Simulation summary

| formula | space group | functional | remark | result |
|---|---|---|---|---|
| V-Ni-Pd compound VNiPd14 | P4/mmm, no. 123 | r2SCAN | - | energy above the convex hull 21 meV atom⁻¹; cohesive energy (E_coh) 4.25 eV per atom; density of states at the Fermi level 1.10 per eV per atom; unrenormalized Sommerfeld coefficient γ0 41.6 mJ/(mol K²); mass per unit volume 11.37 g/cm³ |
| Sr3Cu2Al2 | Pbcm | r2SCAN | - | energy above the convex hull 83 meV atom⁻¹; cohesive energy (E_coh) 3.05 eV per atom; density of states at the Fermi level 0.56 per eV per atom; unrenormalized Sommerfeld coefficient γ0 9.31 mJ/(mol K²); mass per unit volume 4.01 g/cm³ |
| La-Ni-Cu compound La6Ni3Cu | P21/m, no. 11 | r2SCAN | - | energy above the convex hull 55 meV atom⁻¹; cohesive energy (E_coh) 4.30 eV per atom; density of states at the Fermi level 0.92 per eV per atom; unrenormalized Sommerfeld coefficient γ0 21.7 mJ/(mol K²); mass per unit volume 6.39 g/cm³ |
| Cu1 Ir1 O6 Te1 | P-31c, no. 163 | r2SCAN | - | energy above the convex hull 93 meV atom⁻¹; cohesive energy (E_coh) 4.21 eV per atom; density of states at the Fermi level 0.38 per eV per atom; unrenormalized Sommerfeld coefficient γ0 8.01 mJ/(mol K²); mass per unit volume 7.92 g/cm³; formation energy per atom including spin-orbit coupling -0.840 eV per atom |
| SrIrGe (strontium iridium germanide) | P213, no. 198 | r2SCAN | - | energy above the convex hull 23 meV atom⁻¹; cohesive energy (E_coh) 4.92 eV per atom; density of states at the Fermi level 0.71 per eV per atom; unrenormalized Sommerfeld coefficient γ0 4.98 mJ/(mol K²); mass per unit volume 8.14 g/cm³; formation energy per atom including spin-orbit coupling -0.633 eV per atom |
| Ca4InGa2 | R-3m | r2SCAN | - | energy above the convex hull 92 meV atom⁻¹; cohesive energy (E_coh) 2.76 eV per atom; density of states at the Fermi level 0.42 per eV per atom; unrenormalized Sommerfeld coefficient γ0 7.00 mJ/(mol K²); mass per unit volume 3.42 g/cm³ |
| Mn-Pt-Ga compound MnPt2Ga2 | Pmmn, no. 59 | r2SCAN | - | energy above the convex hull 51 meV atom⁻¹; cohesive energy (E_coh) 4.68 eV per atom; density of states at the Fermi level 0.34 per eV per atom; unrenormalized Sommerfeld coefficient γ0 4.00 mJ/(mol K²); mass per unit volume 11.84 g/cm³; formation energy per atom including spin-orbit coupling -0.611 eV per atom |
| Ge2 Rh4 Si2 Zr3 | Immm, no. 71 | r2SCAN | - | energy above the convex hull 0.0 meV atom⁻¹; cohesive energy (E_coh) 6.12 eV per atom; density of states at the Fermi level 0.48 per eV per atom; unrenormalized Sommerfeld coefficient γ0 12.5 mJ/(mol K²); mass per unit volume 8.37 g/cm³ |
| Nb-V-Mn compound NbVMn | Amm2, no. 38 | r2SCAN | - | energy above the convex hull 82 meV atom⁻¹; cohesive energy (E_coh) 4.84 eV per atom; density of states at the Fermi level 0.79 per eV per atom; unrenormalized Sommerfeld coefficient γ0 5.61 mJ/(mol K²); mass per unit volume 7.54 g/cm³ |
| WMo3B4 | Imm2 | r2SCAN | - | energy above the convex hull 0.0 meV atom⁻¹; cohesive energy (E_coh) 6.70 eV per atom; density of states at the Fermi level 0.31 per eV per atom; unrenormalized Sommerfeld coefficient γ0 5.84 mJ/(mol K²); mass per unit volume 10.37 g/cm³; formation energy per atom including spin-orbit coupling -0.485 eV per atom |
| Au2F (gold fluoride) | P4/nmm, no. 129 | r2SCAN | - | energy above the convex hull 69 meV atom⁻¹; cohesive energy (E_coh) 3.02 eV per atom; density of states at the Fermi level 0.12 per eV per atom; unrenormalized Sommerfeld coefficient γ0 0.84 mJ/(mol K²); mass per unit volume 14.42 g/cm³; formation energy per atom including spin-orbit coupling -0.440 eV per atom |
| C1 Fe2 Ge1 La1 | Cmcm, no. 63 | r2SCAN | - | energy above the convex hull 109 meV atom⁻¹; cohesive energy (E_coh) 5.22 eV per atom; density of states at the Fermi level 0.31 per eV per atom; unrenormalized Sommerfeld coefficient γ0 3.65 mJ/(mol K²); mass per unit volume 6.98 g/cm³ |
| Ca3PtSn3Ge2 (calcium platinum tin germanide) | P-62m, no. 189 | r2SCAN | - | energy above the convex hull 41 meV atom⁻¹; cohesive energy (E_coh) 3.95 eV per atom; density of states at the Fermi level 0.34 per eV per atom; unrenormalized Sommerfeld coefficient γ0 7.20 mJ/(mol K²); mass per unit volume 6.35 g/cm³; formation energy per atom including spin-orbit coupling -0.669 eV per atom |
| Ca-Cu-Sn compound Ca3Cu4Sn7 | C2/m, no. 12 | r2SCAN | - | energy above the convex hull 57 meV atom⁻¹; cohesive energy (E_coh) 3.49 eV per atom; density of states at the Fermi level 0.28 per eV per atom; unrenormalized Sommerfeld coefficient γ0 9.4 mJ/(mol K²); mass per unit volume 6.39 g/cm³; formation energy per atom including spin-orbit coupling -0.301 eV per atom |
| Ba3Ir3In | Cmcm | r2SCAN | - | energy above the convex hull 98 meV atom⁻¹; cohesive energy (E_coh) 4.58 eV per atom; density of states at the Fermi level 0.53 per eV per atom; unrenormalized Sommerfeld coefficient γ0 8.68 mJ/(mol K²); mass per unit volume 9.40 g/cm³; formation energy per atom including spin-orbit coupling -0.307 eV per atom |
| Ni-Rh-Pt compound Ni2Rh5Pt2 | C2/m, no. 12 | r2SCAN | - | energy above the convex hull 41 meV atom⁻¹; cohesive energy (E_coh) 5.34 eV per atom; density of states at the Fermi level 1.06 per eV per atom; unrenormalized Sommerfeld coefficient γ0 22.50 mJ/(mol K²); mass per unit volume 13.88 g/cm³; formation energy per atom including spin-orbit coupling -0.018 eV per atom |
| Ho2Sb5 | P21/m | r2SCAN+rVV10 | 4f levels left out | energy above the convex hull 19 meV atom⁻¹; density of states at the Fermi level 0.24 per eV per atom; unrenormalized Sommerfeld coefficient γ0 3.92 mJ/(mol K²); mass per unit volume 8.03 g/cm³; formation energy per atom including spin-orbit coupling -0.764 eV per atom |
| Sc-Zn-In compound Sc3ZnIn2 | P4/mmm, no. 123 | r2SCAN | - | energy above the convex hull 7 meV atom⁻¹; cohesive energy (E_coh) 3.56 eV per atom; density of states at the Fermi level 0.47 per eV per atom; unrenormalized Sommerfeld coefficient γ0 6.60 mJ/(mol K²); mass per unit volume 5.67 g/cm³ |
| Ba-In-Bi compound BaIn3Bi | I4mm, no. 107 | r2SCAN+rVV10 | - | energy above the convex hull 98 meV atom⁻¹; cohesive energy (E_coh) 2.97 eV per atom; density of states at the Fermi level 0.37 per eV per atom; unrenormalized Sommerfeld coefficient γ0 4.35 mJ/(mol K²); mass per unit volume 7.09 g/cm³; formation energy per atom including spin-orbit coupling -0.426 eV per atom |
| Pd-Cu-Au compound Pd5Cu2Au | Immm, no. 71 | r2SCAN | - | energy above the convex hull 62 meV atom⁻¹; cohesive energy (E_coh) 3.99 eV per atom; density of states at the Fermi level 0.89 per eV per atom; unrenormalized Sommerfeld coefficient γ0 16.80 mJ/(mol K²); mass per unit volume 12.19 g/cm³; formation energy per atom including spin-orbit coupling -0.030 eV per atom |
| MgMn4S6 (magnesium manganese sulfide) | P-1, no. 2 | r2SCAN | - | energy above the convex hull 71 meV atom⁻¹; cohesive energy (E_coh) 4.00 eV per atom; density of states at the Fermi level 0.12 per eV per atom; unrenormalized Sommerfeld coefficient γ0 3.1 mJ/(mol K²); mass per unit volume 3.67 g/cm³ |
| Ge5 Se1 Y8 | I-4, no. 82 | r2SCAN | - | energy above the convex hull 57 meV atom⁻¹; cohesive energy (E_coh) 5.02 eV per atom; density of states at the Fermi level 0.58 per eV per atom; unrenormalized Sommerfeld coefficient γ0 19.0 mJ/(mol K²); mass per unit volume 5.58 g/cm³ |
| L10 MnGa | - | r2SCAN | - | energy above the convex hull 0.0 meV atom⁻¹; cohesive energy (E_coh) 3.27 eV per atom; density of states at the Fermi level 0.33 per eV per atom; unrenormalized Sommerfeld coefficient γ0 1.56 mJ/(mol K²); mass per unit volume 7.33 g/cm³ |
| Pt2CuGe (platinum copper germanide) | Cmcm, no. 63 | r2SCAN | - | energy above the convex hull 0.0 meV atom⁻¹; cohesive energy (E_coh) 5.13 eV per atom; density of states at the Fermi level 0.30 per eV per atom; unrenormalized Sommerfeld coefficient γ0 2.88 mJ/(mol K²); mass per unit volume 14.42 g/cm³; formation energy per atom including spin-orbit coupling -0.320 eV per atom |